Calculated properties

Calculations on Mn₅Rh (space group P6̄2m) with PBEsol yield a unit-cell volume (6 atoms) of 65.19 Å³.

With PET-OMAD-S (machine-learned potential), we obtain for ScHf₂TaC₄ (space group P2/m) a unit-cell volume (Z = 1) of 94.52 Å³.

Calculations on Y4Se3S2 (space group C2/m) with r2SCAN yield a unit-cell volume of 461.5 Å³ and a number of formula units Z of 2.

Calculations on BaZnGa₂Si (space group I4̄m2) with LDA yield a unit-cell volume (10 atoms) of 203.7 Å³.